DFT results

PET-MAD-S 1.6 (machine-learned potential) gives the (100) surface plane of scandium aluminum silicide (ScAl2Si) in I-4m2 (5.8 Å thin film) a surface formation energy of 1.32 J m-2.
r²SCAN shifted to the HSE06 gap gives β-Zn2P2O7 a direct-transition absorption onset at α = 1 × 10⁴ cm⁻¹ of 6.88 eV, a calculated blueshift of the absorption onset from the bandgap of 0.95 eV, a direct-transition absorption onset at α = 10 × 10⁴ cm⁻¹ of 8.04 eV, an α_direct at λ = 589 nm of 0.00 per μm and a theoretical maximum power conversion efficiency of a 0.5 μm thick solar cell from direct absorption of 0.0 %.
r2SCAN meta-GGA gives lanthanum platinum oxide (La2Pt2O7) in Fd-3m (at a temperature of 300 K) a phonon frequency below which 50% of the heat is carried of 49 cm-1 and a phonon frequency below which 90% of the heat is carried of 166 cm-1.
r2SCAN meta-GGA predicts that Zn2TeS in P-4m2 (at a temperature of 300 K) has an a-axis lattice thermal conductivity of 14 W m⁻¹ K⁻¹, a lattice thermal conductivity along the b axis of 14 W m⁻¹ K⁻¹ and a lattice thermal conductivity κl in the c direction of 11 W m⁻¹ K⁻¹.
r2SCAN meta-GGA gives Cs2LiF3 in C2/m a CBM effective mass of 0.48 m₀.
HSE06 hybrid DFT predicts that the (11-20) surface plane of Sc4Pt2AgZn intermetallic in R-3m (7.0 Å thin film) has a workfunction of 3.72 eV.
r2SCAN meta-GGA predicts that a (101)-oriented BeZnGe2As4 surface in I-42m (top layer half a layer of As, then Ge) has a workfunction of 4.37 eV.
r²SCAN shifted to the HSE06 gap gives skutterudite Sn3Ir2Se3 in R-3 a calculated blueshift of the absorption onset from the bandgap of 0.13 eV, a direct-transition absorption onset at α = 10 × 10⁴ cm⁻¹ of 2.09 eV, an α_direct at λ = 589 nm of 10 per μm and a theoretical maximum power conversion efficiency of a 0.5 μm thick solar cell from direct absorption of 29.2 %.
HSE06 hybrid DFT predicts that the point defect Ga_Y in amorphous Y2O3 (remark: this method failed its lab check; a learned potential made the glass; the carrier often lies away from the defect) has a site-to-site standard deviation of the ε(+1/0) transition level relative to the valence band maximum of 0.30 eV.
r²SCAN with HSE06 band edges predicts that the point defect Al_Si in Sr3Ga3SbSi2O14 in P321 (optimal growth conditions for forming the defect) has a formation energy for EF in the middle of the band gap of 0.38 eV.
r²SCAN+rVV10 with HSE06 band edges gives the point defect Ni_Zn in Zn3Te2Se in Cc (crystallographic site 4a located at 0.0, 0.24, 0.52) a zero-phonon line energy E_ZPL for capture of a hole by the defect with charge -1 of 1.33 eV, a lattice reorganization energy λ (h⁺ capture, initial q = -1) of 0.14 eV, an Eem (radiative h⁺ capture, initial charge -1) of 1.19 eV and a full width at half maximum of the emission band at 300 K for hole capture at charge -1 of 0.20 eV.
r²SCAN+U predicts that calcium manganese oxide (Ca5Mn4O9) in Cm has a band gap pressure coefficient of 20.6 meV/GPa, a calculated volume deformation potential of the band gap aV of -2.71 eV, a calculated rate of change of the minimum vertical gap with the natural logarithm of volume of -2.77 eV, a logarithmic volume derivative of the magnetic moment of 0.09 and a bulk modulus B of 132 GPa.
r2SCAN meta-GGA gives the (101) surface plane of zirconium palladium antimonide (Zr2PdSb3) in P-4m2 (top layer half a layer of Sb, then Sb and Zr) a workfunction of 4.65 eV.
r2SCAN meta-GGA gives yttrium gallium antimonide (Y5Ga2Sb) in I4/mcm a number of interstitial electrons per formula unit of 0.26.
r2SCAN meta-GGA predicts that Sr2Ga3Al4Ge in P-4m2 has a ρ × λ (worst axis) of 112 ×10⁻¹⁶ Ω m².
optB88-vdW gives the (100) surface plane of sodium lithium iodide (Na4LiI5) in Immm (6.7 Å thin film) (remark: doubtful: it includes the strain energy of another functional's geometry) a surface formation energy of 0.38 J m-2.
r²SCAN+SOC gives strontium silver bismuth sulfide (Sr2AgBiS4) in P2/m a valence-band spin-splitting energy of 0.00 meV, a spin-splitting parameter α of the valence band of 0.00 eV Å, a conduction-electron spin splitting of 0.00 meV and a SOC-induced spin-splitting parameter α (conduction band) of 0.00 eV Å.
HSE06 hybrid DFT gives lithium lanthanum palladium oxide (LiLa2PdO6) in P21/c a calculated smallest direct gap of 0.48 eV.
HSE06 hybrid DFT predicts that Ba2RhIrN2 in Pmmm has a calculated VBM–CBM gap of 0.00 eV.
r2SCAN meta-GGA gives SrCa2YRh intermetallic in P4/mmm a modulus of rigidity of 18.0 GPa, an E of 45.8 GPa, a Poisson ratio of 0.28, a ρ of 3.40 g cm⁻³, a bulk modulus B of 33.4 GPa and a universal elastic anisotropy (AU) of 0.43.
r²SCAN+rVV10 gives potassium calcium praseodymium chloride (KCaPrCl6) in P-31c a Ca–Cl nearest-neighbor distance of 2.73 Å, a Pr–Cl nearest-neighbor distance of 2.77 Å and a K–Cl nearest-neighbor distance of 3.11 Å.
r2SCAN meta-GGA gives PbZn3Te4 in I-42m a lowest zone-center optical phonon frequency (negative if imaginary) of 32.64 cm-1.
r2SCAN meta-GGA gives magnesium indium aluminum sulfide (MgInAlS4) in I-4 an average on-site force constant of Mg of 107 N/m, an average on-site force constant of In of 165 N/m, an average on-site force constant of Al of 215 N/m and an average on-site force constant of S of 143 N/m.
HSE06 hybrid DFT gives the point defect v_Ca in double perovskite Ca2ScSbO6 a charge-state transition level (2+/2-) referenced to the VBM of 1.30 eV and a charge-state transition level (2+/2-) under the CBM of 4.49 eV.